LDA run on Zn4SSeTe2 (Amm2) finished: unit cell volume (16 atoms) = 375.7 Å³
SCAN run on hexagonal RuIr (P6̄m2, No. 187) finished: unit cell volume = 27.12 Å³, number of atoms in the cell = 2
r2SCAN run on cubic Ra₂ZnSeO₆ (Fm3̄m, No. 225) finished: unit cell volume = 537.3 Å³, number of atoms in the cell = 40
HSEsol run on MgAl2Se4 (I-4) finished: unit cell volume (14 atoms) = 352.1 Å³
r2SCAN+rVV10 run on tetragonal Li₂BaAs₂ (I4/mmm, No. 139) finished: unit cell volume = 217.2 Å³, number of formula units Z = 2, volume per atom = 21.72 Å³
r2SCAN run on Ba2LaCu3O7 (P4mm) finished: unit cell volume = 179.7 Å³, number of atoms in the cell = 13
r2SCAN run on cubic YGa (Pm3̄m, No. 221) finished: unit cell volume (Z = 1) = 45.34 Å³
r2SCAN run on monoclinic Mg₂AgAuGa (P2₁/m, No. 11) finished: unit cell volume = 182.2 Å³, number of atoms in the cell = 10, volume per atom = 18.22 Å³
PET-OMat-S (machine-learned potential) run on orthorhombic Ba₂ZnBiSb (Ima2, No. 46) finished: unit cell volume (Z = 4) = 758.4 Å³, volume per atom = 37.92 Å³
r2SCAN+rVV10 run on monoclinic WRe₁₆OsAs₄₂ (Cm, No. 8) finished: unit cell volume = 2024 Å³, number of formula units Z = 2
r2SCAN run on alpha-NaFeO₂ (remark: not the ground state) finished: unit cell volume (hexagonal axes) = 126.2 Å³, number of atoms in the cell = 12
r2SCAN run on cubic Hf₂IrZn (Fm3̄m, No. 225) finished: unit cell volume = 282.2 Å³, number of formula units Z = 4
rVV10 run on rhombohedral graphite (C) (R-3m) finished: unit cell volume (hexagonal axes) = 53.49 Å³, number of atoms in the cell = 6, volume per atom = 8.915 Å³
vdW-DF2 run on orthorhombic TiMo₂Al₉ (Fmmm, No. 69) finished: unit cell volume (Z = 4) = 758.7 Å³
GFN1-xTB (tight binding) run on rhombohedral Ge₉Si (R3m, No. 160) finished: unit cell volume (hexagonal axes) = 724.0 Å³, number of formula units Z = 3, volume per atom = 24.13 Å³
PET-OMat-S (machine-learned potential) run on Mg5ScPd3Zn3 (Imm2) finished: unit cell volume = 412.2 Å³, number of atoms in the cell = 24
HSE06 run on rhombohedral ordered GaAs₀.₈Sb₀.₂ (R3m, No. 160) finished: unit cell volume (hexagonal axes) = 723.0 Å³, number of atoms in the cell = 30
r2SCAN+U run on orthorhombic Mn₂OF₃ (Cmcm, No. 63) finished: unit cell volume = 286.3 Å³, number of formula units Z = 4
SCAN run on tetragonal CaMgSn (P4/nmm, No. 129) finished: unit cell volume = 163.3 Å³, number of formula units Z = 2, volume per atom = 27.21 Å³
PBE run on cubic ordered Zn₀.₂₅Cd₀.₇₅O (Pm3̄m, No. 221) finished: unit cell volume (8 atoms) = 103.6 Å³
r2SCAN run on monoclinic Cs₂IBr₃ (Cm, No. 8) finished: unit cell volume = 598.6 Å³, number of formula units Z = 2
PET-MAD-S 1.6 (machine-learned potential) run on monoclinic Au₃AlGa₂Te₆ (Cm, No. 8) finished: unit cell volume (24 atoms) = 738.1 Å³
r2SCAN+D3(BJ) run on monoclinic Ra₂MgCaSe₄ (P2/m, No. 10) finished: unit cell volume (Z = 1) = 243.8 Å³, volume per atom = 30.48 Å³
PBE run on orthorhombic Co₂NiSi₆ (Immm, No. 71) finished: unit cell volume (Z = 2) = 232.6 Å³
PBEsol run on monoclinic V₂Au (C2/m, No. 12) finished: unit cell volume (12 atoms) = 171.7 Å³
PET-MAD-S 1.6 (machine-learned potential) run on cubic HfTa₂ (Fd3̄m, No. 227) finished: unit cell volume (24 atoms) = 486.7 Å³
r2SCAN+rVV10 run on orthorhombic PbGa₂Te₄ (Cccm, No. 66) finished: unit cell volume = 889.6 Å³, number of formula units Z = 4, volume per atom = 31.77 Å³
PBE+U run on orthorhombic Gd₃FeTl₁₀ (Pmmm, No. 47) finished: unit cell volume = 389.9 Å³, number of atoms in the cell = 14
vdW-DF2 run on NaTlS (P4/nmm) finished: unit cell volume (6 atoms) = 166.3 Å³, volume per atom = 27.71 Å³
r2SCAN run on CsCuF5 (C2/m) finished: unit cell volume (Z = 4) = 504.0 Å³
PET-OMAD-S (machine-learned potential) run on EuGe2-type BaSi₂ finished: unit cell volume (Z = 1) = 73.73 Å³, volume per atom = 24.58 Å³
AM05 run on orthorhombic TaWCr₂P₄ (Amm2, No. 38) finished: unit cell volume = 213.5 Å³, number of formula units Z = 2